Computed values

amorphous O-Al-Si (25 at.% Al and 12.5 at.% Si, balance O), F atom occupying an O site, mean of the individual site values
functional: HSE06
remark: this method failed its lab check; a learned potential made the glass; HSE06 spreads holes too much in silica; only 2 of 6 sites gave a value
effective electron–electron correlation energy U (charge state 0): -2.07 eV

amorphous Si3N4, Pd on Si's site, mean over sites
functional: HSE06
remark: this method failed its lab check in oxides; a learned potential made the glass; only 3 of 6 sites gave a value
effective electron–electron correlation energy U (charge state -1): 1.24 eV